According to r²SCAN, tetragonal TiFeCo6 [#123] has a Ti magnetic moment of -0.70 μ_B and a Fe magnetic moment of 3.02 μ_B.
At the r²SCAN level, orthorhombic Ho3GaO6 [#36] (at 600 K) shows a median mean free path (MFP) of heat-conducting phonons of 29 nm, a median vg (heat carriers) of 2.7 km s⁻¹ and a median τ of heat-carrying phonons of 9.2 ps.
At the r²SCAN level, rhombohedral Au2SbAs [#166] shows a C11 of 139 GPa, a C12 of 77.3 GPa, a C13 of 93.9 GPa, a C33 of 114 GPa, a C44 of 52.2 GPa and a C14 of 31.4 GPa.
According to GFN1-xTB (tight binding), rhombohedral SiGe4 [#166] (at 3 GPa) has a V/N of 22.9 Å³/atom.
At the r²SCAN level, tetragonal Ca2ZrF8 [#121] shows a highest linear electro-optical (Pockels) coefficient of 0.92 pm/V, a (n³r)_max of 3.15 pm/V and a maximum electro-optic figure of merit n³r/ε (ε along the field) of 0.28 pm/V.
At the r²SCAN level, AgBiS2 [R-3m] shows a principal EFG component Vzz at the Ag site of 0.96 ×10²¹ V/m², an asymmetry parameter of the electric field gradient at Ag of 0.00, a principal EFG component Vzz at the Bi site of 3.08 ×10²¹ V/m², an asymmetry parameter of the electric field gradient at Bi of 0.00, an abs(CQ) for Bi of 31.4 MHz and a highest NQR transition frequency for Bi of 5.23 MHz.
At the r²SCAN+rVV10 level, orthorhombic InOCl [#59] (at 300 K) shows a median speed of heat-carrying phonons along the highest-κ direction of 2.4 km s⁻¹ and a median lifetime of the phonons responsible for heat conduction along the easiest heat-flow direction of 16 ps.
At the r²SCAN+rVV10 level, tetragonal AgIn5S8 [#111] shows a per-axis rms displacement of Ag atoms from equilibrium at 298 K of 0.190 Å, a per-axis rms displacement of In atoms from equilibrium at 298 K of 0.119 Å and a per-axis rms displacement of S atoms from equilibrium at 298 K of 0.124 Å.
At the r²SCAN level, the 155Gd nuclear gamma resonance (NGR) spectrum of tetragonal Gd2VZnAs2O2 [#115] shows an eQV_zz(Gd) of 6.25 mm/s and a principal EFG component Vzz at the Gd site of 14.2 ×10²¹ V/m².
According to r²SCAN + SOC, Fe2NiAu [P4/mmm] has a μ_orb of Au (spins ∥ c) of 0.052 μ_B and a gold orbital moment m_orb for S ∥ a of 0.055 μ_B.
According to r²SCAN+rVV10, monoclinic C4H16B10 [#15] has a density of states effective mass for electrons of 1.3 m_e, a 300 K effective density of conduction-band states NC of 3.9e+19 cm^-3, an energy distance from the lowest conduction band to the next of 0.32 eV, an effective hole mass of 13 m_e, a hole DOS mass mdh of 11 m_e and a VB effective density of states at 300 K of 8.7e+20 cm^-3.
According to r²SCAN+U, triclinic CuV2Te2O10 [#2] has a closest V–O contact distance of 1.63 Å, a closest Te–O contact distance of 1.91 Å and a closest Cu–O contact distance of 1.93 Å.
At the r²SCAN level, hexagonal Ca2Ni3Ga [#194] shows a formation energy from the elements of -0.26 eV per atom.
According to r²SCAN, tetragonal MnFe4B2P [#140] has a principal EFG component Vzz at the Mn site of 4.50 ×10²¹ V/m², an asymmetry parameter of the electric field gradient at Mn of 0.00, an abs(CQ) for Mn of 35.9 MHz, a highest NQR transition frequency for Mn of 10.8 MHz, a principal EFG component Vzz at the Fe site of 2.39 ×10²¹ V/m² and an asymmetry parameter of the electric field gradient at Fe of 0.23.
At the r²SCAN+rVV10 level, orthorhombic BiSbTe [#62] (at 600 K) shows a lattice thermal conductivity (κl) along [100] of 0.46 W/(m·K), a κ_lat (b axis) of 0.98 W/(m·K) and a κL along c of 0.31 W/(m·K).
According to GGA-PBEsol, tetragonal KLiZnTe2 [#119] has an orientationally averaged electronic relative permittivity εr,∞ of 6.353, a polarization-averaged long-wavelength refractive index of 2.521 and a birefringence Δn (ne − no) of -0.150.
At the r²SCAN+rVV10 level, a self-trapped hole polaron in monoclinic P2S7 [#14] shows a self-trapping energy of 0.07 eV, a level position above the VBM of 0.79 eV and a distortion energy E_dist of 0.72 eV.
At the PET-MAD-S 1.6 (machine-learned potential) level, trigonal In3PBi2 [#156] shows an elastic stiffness constant C44 of 17.46 GPa, a Poisson's ratio νH in the Hill approximation of 0.297, a polycrystalline P-wave velocity of 3.179 km s⁻¹, a polycrystalline transverse sound velocity of 1.707 km s⁻¹ and a Debye temperature from elastic constants of 175.4 K.
At the r²SCAN level, trigonal CsKHgF6 [#156] shows a theoretical minimum direct band gap of 1.24 eV and a theoretical E_gap with SO coupling of 1.13 eV.
At the r²SCAN level, rhombohedral CaMg2Au4In [#166] shows a mean Ca Bader volume of 13.2 Å3, a mean Mg Bader volume of 6.4 Å3, a mean Au Bader volume of 29.4 Å3 and a mean In Bader volume of 17.6 Å3.
According to r²SCAN+rVV10, tetragonal NaSn3Se4 [#139] has a V/N of 25.3 Å³/atom.
According to SevenNet-0 (machine-learned potential), trigonal GaAlBAs3 [#156] (+3% biaxial strain in the (0001) plane) has a total energy per atom referenced to zero strain of 14.02 meV per atom and an average in-plane stress (σxx + σyy)/2 (tensile > 0) of 3.643 GPa.
According to r²SCAN, chalcopyrite AgAlS2 [#122] has an αa (300 K) of 12.9 ppm/K, a b-axis CTE at 300 K of 12.9 ppm/K and a linear thermal expansion coefficient along the c axis at 300 K of -5.8 ppm/K.
At the r²SCAN shifted to the HSE06 gap level, tetragonal FrTaN2 [#122] shows an optical absorption edge at 1 μm⁻¹ (direct transitions only) of 3.13 eV, a theoretical offset of the absorption onset above the band gap of 0.01 eV, an optical absorption edge at 10 μm⁻¹ (direct transitions only) of 3.36 eV, an absorption coefficient at 589 nm from direct transitions of 0.00 per μm and a limiting efficiency of a 0.5-micrometre-thick solar cell based on the direct absorption spectrum of 3.1 %.
According to rev-vdW-DF2+SOC, orthorhombic NbCo5 [#65] has a D(E) averaged from about 0.2 eV below to about 0.2 eV above EF of 1.147 states/eV per atom, a maximum local spin moment of 1.264 μ_B and a magnitude of the largest atomic orbital magnetic moment of 0.056 μ_B.
At the r²SCAN level, monoclinic Sr3Ir2In3 [#12] shows a plasma energy ħω_p of 3.21 eV, a r.m.s. Fermi speed of 5.14 ×10⁵ m/s, a λ × ρ0 of 26.2 ×10⁻¹⁶ Ω m², an ωp,min of 1.94 eV, a ħω_p (max) of 3.95 eV and an electrical resistivity times electron mean free path (ρ·λ) for transport along the best axis of 16.8 ×10⁻¹⁶ Ω m².
At the r²SCAN+rVV10 with HSE06 band edges level, an orthorhombic Ir3Si4(100)/tetragonal Pr2O2Te(101) stack (remark: this method failed a lab check: a barrier's change between two metals on one substrate; 4f levels left out) shows a Schottky barrier height for electrons of 1.15 eV and a Schottky barrier height for holes of 1.10 eV.
At the GGA-PBEsol level, hexagonal Ni3Sn shows a D(E) averaged from about 0.2 eV below to about 0.2 eV above EF of 0.590 states/eV per atom.
At the r²SCAN level, cubic GdRh2 [#227] shows an unscreened free-electron (Drude) plasma energy of 3.62 eV, a lowest bulk plasmon energy of 9.90 eV, a Q_LSP (−ε′/ε″) at 633 nm of 0.58, a solar absorptance at zero transmittance of 34 %, a T_vis of a 10 nm film of 19 % and a mean ε2 over 800–2500 nm (interband only, no Drude term) of 59.
According to r²SCAN, cubic HfFe4Zn [#216] has a density ρ of 9.52 g/cm³.
According to DD-RSH-CAM, Vac_{O} in tetragonal Ba2YTaO6 (site 4e at 0 0 0.26) (remark: further charges may be stable) has a trap level Et − Ev (+2/+1) of 4.26 eV, a trap depth Ec − Et (+2/+1) of 2.06 eV, a trap level Et − Ev (+1/0) of 5.18 eV and a trap depth Ec − Et (+1/0) of 1.14 eV.
According to r²SCAN+U, cubic Rb2CaNiF6 [#225] has a principal EFG component Vzz at the Rb site of 0.00 ×10²¹ V/m², a principal EFG component Vzz at the Ca site of 0.00 ×10²¹ V/m², a principal EFG component Vzz at the Ni site of 0.00 ×10²¹ V/m², a principal EFG component Vzz at the F site of 5.74 ×10²¹ V/m² and an asymmetry parameter of the electric field gradient at F of 0.00.